First-principles data

Formula; Symmetry; System; Theory; Remark; Result
Sr6IrCu; C2/m, No. 12; -; r²SCAN+rVV10; -; "shear modulus of elasticity 9.8 GPa; modulus of elasticity in tension 24.7 GPa; Poisson ratio (ν) 0.25; mass density 3.83 g/cc; K 16.3 GPa; universal anisotropy 0.46"
Cd5HgZn2Se8; P3m1, No. 156; -; DFT-PBEsol; -; "frequency of the lowest Γ-point optical mode (negative values denote imaginary frequencies) 15.95 cm^-1; direction-averaged lattice contribution to the thermal conductivity at 300 K 1.883 W/m-K; κL perpendicular to c at 300 K 2.146 W/m-K; c-axis phonon thermal conductivity κph at T = 300 K 1.357 W/m-K; κl,avg (300 K, no isotope scattering) 1.911 W/m-K"
amorphous La2O3; -; interstitial Au; DFT-HSE06; "this method missed its lab check; a learned potential made the glass; only 2 of 4 sites gave a value"; standard deviation over sites of the vertical charge transition level above the VBM, charge +1 to +2 0.16 eV
Ba3Ce2PaP6; C2/m, No. 12; -; r²SCAN+rVV10; -; E_form -1.47 eV/atom